O10SnTi2Zn2Zr [Cm, monoclinic] by SevenNet-0 (machine-learned potential) → unit cell volume 410.6 Å³, number of atoms in the cell 32
T-NbO4Y by DFT (PBEsol) → unit cell volume (Z = 4) 291.2 Å³